HSE06 run on (101) Rb₂TeCl₆ surface [I4/m], 5.9 Å film finished: mean distance to the nearest neighbour = 2.738 Å, distance between the film's outermost nuclei = 2.907 Å, shortest distance between two atoms = 2.540 Å
HSE06 run on AgTaS3 [Pnma] finished: computed least direct gap = 1.36 eV
r2SCAN with hybrid band edges run on a-Si₃N₄/4H-SiC interface (remark: a learned potential made the glass; this method failed a lab check: barrier for electrons) finished: electron barrier = 1.14 eV
HSE06 run on BiAlO₄ [Cmmm] finished: computed band gap = 1.46 eV
Stillinger-Weber (force field) run on Zn₅SSe₄ [R3m], +2.4% biaxial strain in the (11-20) plane finished: energy relative to the unstrained cell = 9.398 meV/atom, mean in-plane stress, positive in tension = 2.821 GPa
r²SCAN run on Sc2Zr2Ir3 [R-3m] finished: permittivity at 633 nm (ε1) = 6.2, permittivity at 633 nm (ε2) = 23
r2SCAN+rVV10 run on BaLaO₂I [P2₁/m] finished: quadrupole coupling size (La) = 76.0 MHz, highest NQR line (La) = 16.3 MHz, field gradient Vzz (I) = 3.93 ×10²¹ V/m², field gradient's asymmetry (I) = 0.94, quadrupole coupling size (I) = 65.4 MHz, highest NQR line (I) = 17.5 MHz
r2SCAN+rVV10 with HSE06 band edges run on Ba2ZnBi2 [Ibam], interstitial H (remark: further charges may be stable) finished: transition level above valence band (+1/-1) = 0.03 eV, transition level below conduction band (+1/-1) = 0.52 eV
r2SCAN+rVV10 run on (401̄) Cu₃Ga₃Te₄Se₂ surface [C2] finished: surface energy = 0.56 J/m²
PET-OMAD-S+D3(BJ) (machine-learned potential) run on C₇H₁₁NO₄ [P2₁], at 4 GPa (remark: without LO-TO splitting) finished: top optical phonon = 3387 cm⁻¹
r²SCAN run on Na₂SrPuS₄ [P2/m] finished: energy above hull = 37 meV/atom, cohesive energy = 4.23 eV/atom, density = 4.31 g/cm³, formation energy with spin-orbit coupling = -1.858 eV/atom
r2SCAN+SOC run on TaO(AsO₄) [P4/n], hole transport finished: Seebeck coefficient at 300 K (doping 1e+18 per cm³) = 784 μV/K, Seebeck coefficient at 300 K (doping 1e+19 per cm³) = 586 μV/K, Seebeck coefficient at 300 K (doping 1e+20 per cm³) = 388 μV/K, Seebeck coefficient at 300 K (doping 1e+21 per cm³) = 192 μV/K
r²SCAN run on Sr₂NiRh₄Sb₃ [P4̄m2] finished: shear modulus = 34.5 GPa, Young's modulus = 93.5 GPa, Poisson ratio = 0.36, density = 8.07 g/cm³, hydrostatic bulk modulus = 108 GPa, universal anisotropy index = 0.33
r2SCAN+rVV10 run on Sn₃O₂F₂ [Pnma] finished: distance to the next valence band = 0.00 eV
PBEsol run on V5MnFe4 [P4/mmm] finished: energy of formation = -0.20 eV per atom
r²SCAN run on NbNi5Cu2 [I4/mmm] finished: plasma frequency = 3.02 eV, rms Fermi velocity = 3.24 ×10⁵ m/s, resistivity times mean free path = 19.6 ×10⁻¹⁶ Ω m², lowest plasma frequency = 2.73 eV, highest plasma frequency = 3.54 eV, resistivity times mean free path along best axis = 16.7 ×10⁻¹⁶ Ω m²
r2SCAN+rVV10 run on VTeSe [C2/m] finished: states at Fermi level with spin-orbit coupling = 0.39 per eV per atom
r²SCAN run on FeNi2 [C2/m] finished: mean Bader basin volume (Fe) = 10.5 Å³, mean Bader basin volume (Ni) = 11.3 Å³
HSE06 run on NaGdCr₂O₈ [I4̄m2] finished: computed band gap = 3.51 eV
r²SCAN run on FeCo₂Ir₂ZnGa₂ [P4mm] finished: computed band gap = 0.00 eV
r²SCAN run on Ti2AlN [R3m] finished: bulk modulus = 166 GPa [experiment: Ti2AlN (MAX 211): bulk modulus = 169 GPa (anvil cell compression)]
PBEsol run on rock-salt HfN [Fm-3m] finished: shear modulus = 167 GPa, Young's modulus = 419 GPa [experiment: shear modulus = 202 GPa (cubic), Young's modulus = 420 GPa (ceramic, 298 K, 5% porosity)]
r²SCAN run on V₂GeAs [P2₁/m] finished: energy of formation = -0.40 eV per atom
HSE06 run on Sr₆Co₂RuO₁₂ [C2/m] finished: sizes of the largest moments within atomic spheres (Ru) = 1.64 μB, sizes of the largest moments within atomic spheres (Co) = 1.64 μB, sizes of the largest moments within atomic spheres (O) = 0.13 μB
HSE06+SOC run on orthorhombic TiNiSi [Pnma], holes finished: highest power factor over relaxation time (300 K) = 9.3 ×10¹⁰ W/(m K² s), highest power factor over relaxation time (600 K) = 14 ×10¹⁰ W/(m K² s), highest power factor over relaxation time (900 K) = 9.2 ×10¹⁰ W/(m K² s)
r2SCAN+SOC run on NiPd₄ [R3̄m] finished: magnetic anisotropy constant = 0.92 MJ/m³, magnetic anisotropy energy = 0.41 meV per magnetic atom, magnetic anisotropy field = 6.4 T, magnetic hardness parameter = 2.95, bound on the energy product = 26 kJ/m³, spin magnetisation = 0.36 T
r2SCAN with HSE06 band edges run on YCuSe₂ [C2/m], interstitial hydrogen atom finished: transition level above valence band (+1/-1) = 0.89 eV, transition level below conduction band (+1/-1) = 1.08 eV
r²SCAN run on Ta₃W₂Pd [P4/mmm] finished: absorption of a small sphere in water (400 to 700 nm) = 12 μm²/μm³, absorption of a small sphere in water (700 to 1350 nm) = 3.5 μm²/μm³
PET-OMAD-S (machine-learned potential) run on Be₃Zn₃Se₅Te [P3m1] finished: bulk modulus = 65 GPa
r²SCAN run on HfPtGa₂ [Cmcm] finished: unscreened plasma energy of free electrons = 4.13 eV, least unscreened plasma energy over polarisations = 3.79 eV, lowest plasmon = 16.99 eV, sunlight absorbed by an opaque piece = 46 %, daylight through a 10 nm film = 22 %, width of hyperbolic range = 0.00 eV
HSE06+SOC run on interface of MgSeTe (Te content 37.5%) with GaSb, (110) orientation, at the in-plane lattice constant of GaSb finished: hole barrier from the first layer into the second = -1.87 eV, computed first layer's gap = 2.84 eV, computed second layer's gap = 0.593 eV
HSE06 run on monoclinic ZrO₂, complex of zirconium-site scandium and zirconium-site scandium finished: binding energy (positive if they attract) (Sc_Zr(0) + Sc_Zr(0) → Sc_Zr–Sc_Zr(0)) = 1.22 eV, binding energy (positive if they attract) (Sc_Zr(-1) + Sc_Zr(-1) → Sc_Zr–Sc_Zr(-2)) = -0.15 eV